compound	symmetry	case	functional	remark	result
orthorhombic Nb5VRu6	Immm, #71	-	r2SCAN	-	partial DOS of Nb 4d states at EF per eV and Nb atom 0.57; partial DOS of V 3d states at EF per eV and V atom 0.50; partial DOS of Ru 4d states at EF per eV and Ru atom 0.51
monoclinic Ba2SnSbAs	P2_1/m, #11	-	HSE06 + spin-orbit coupling	-	intrinsic conductivity per relaxation time σ/τ at 300 K along the least conductive axis 0.0027 ×10¹⁸ per Ω m s; intrinsic conductivity per relaxation time σ/τ at 600 K along the least conductive axis 0.099 ×10¹⁸ per Ω m s; intrinsic conductivity per relaxation time σ/τ at 900 K along the least conductive axis 0.38 ×10¹⁸ per Ω m s
KYTe2	R-3m	-	HSE06	-	calculated smallest direct band-gap energy Eg,dir 3.02 eV; calculated band gap in the presence of spin-orbit coupling 1.66 eV; calculated Eg^dir (with SOC) 2.69 eV
SnPbGe3Si3	Pm	-	r2SCAN	-	formation energy 0.16 eV atom⁻¹
orthorhombic SrAgAsO4	Cmcm, #63	Cr-on-As substitution	r2SCAN with HSE06 band edges	-	(+/0) defect level above the top of the valence band 1.85 eV; (+/0) defect level below the bottom of the conduction band 1.27 eV; (0/-) defect level above the top of the valence band 2.75 eV; (0/-) defect level below the bottom of the conduction band 0.37 eV
rhombohedral Sr3NiPtO6	R-3c, #167	-	r2SCAN+U	without LO-TO splitting	ω_max(Γ) 636 1/cm
Ba3Pd2Pt7	R-3m	-	r2SCAN	-	abs. cross section per particle volume (small sphere in water, 400–700 nm) 16 μm²/μm³; abs. cross section per particle volume (small sphere in water, 700–1350 nm) 4.9 μm²/μm³
Cu3Au-type HfRh3	-	-	r2SCAN	-	modulus of elasticity in shear 126 GPa; Young's modulus 321 GPa
rhombohedral Sr4MnRe2O12	R-3m, #166	-	r2SCAN+U	-	energy above the hull (EAH) 0.0 meV atom⁻¹; crystal density 6.65 g/cc; heat of formation with spin-orbit effects included -2.621 eV atom⁻¹
tetragonal CrBe12	I4/mmm, #139	-	r2SCAN	-	formation energy -0.06 eV atom⁻¹
tetragonal CeNi2Sb2	P4/nmm, #129	-	r2SCAN	-	magnitude of the spin contribution to the cerium magnetic moment in the presence of SOC 0.98 Bohr magnetons
As2Se2S	C2/m	F on Se's site, site 4i at 0.48 0 0.72	HSE06	-	(+/-) defect level above the top of the valence band 0.73 eV; (+/-) defect level below the bottom of the conduction band 0.38 eV
orthorhombic Sr2MoO4	Pbca, #61	-	r2SCAN+U	-	modulus of elasticity in shear 54.1 GPa; Young's modulus 143 GPa; Poisson ratio (ν) 0.32; crystal density 5.49 g/cc; bulk modulus (K) 131 GPa; universal anisotropy index A^U 1.4
Si(110) covered by cubic ZnS(110), coincidence cell 2	-	-	r2SCAN+rVV10	-	work of separation per unit interface area 1.49 J m-2; minimum film–substrate interatomic distance 2.17 Å; potential step due to the interface dipole -0.48 eV
monoclinic Ca6Se5	C2/m, #12	calculated at 600 K	r2SCAN+rVV10	-	median heat-carrier MFP 23 nm; median group velocity vg of the heat carriers 2.5 km s⁻¹; median phonon lifetime (heat-carrying modes) 8.3 ps
tetragonal LaScZn2	P4/mmm, #123	-	r2SCAN	-	modulus of elasticity in shear 27.9 GPa; Young's modulus 72.8 GPa; Poisson ratio (ν) 0.31; crystal density 5.90 g/cc; bulk modulus (K) 62.0 GPa; universal anisotropy index A^U 2.1
orthorhombic V4MoSn	Cmmm, #65	-	r2SCAN	-	mean Bader atomic volume of vanadium 12.4 Å3; mean Bader atomic volume of molybdenum 19.4 Å3; mean Bader atomic volume of tin 20.6 Å3
HfZr2TiN4	Pmmm	-	r2SCAN	-	mean density of states in a window of roughly ±0.2 eV centred on EF 0.346 states/eV per atom
Sr2Pt6BSb	R-3m	-	r2SCAN	-	electronic density of states at the Fermi level N(EF) 0.27 per eV per atom
Y2S2Se	Immm	-	HSE06	-	calculated band gap 2.77 eV
rhombohedral ordered Mg0.5Zn0.5In	R-3m, #166	-	r2SCAN	-	Bader partial charge averaged over Mg sites 1.41 e; Bader partial charge averaged over Zn sites -0.05 e; Bader partial charge averaged over In sites -0.68 e
hexagonal Zr5CuIn3	P6_3/mcm, #193	gap: HSE06	Meep, on PBEsol	-	mask ΔBF between two pitches 6.8 nm; dense L/S contrast of the mask 93.7 %
hexagonal HfGe	P6_3/mmc, #194	starting prototype: wurtzite	MS2	-	formation energy -0.18 eV atom⁻¹
(Si0.64Zr0.2Ge0.16)O2 glass	-	-	r2SCAN with HSE06's shift	a learned potential made the glass	calculated Tauc band gap 5.991 eV; refractive index n at λ = 633 nm 1.622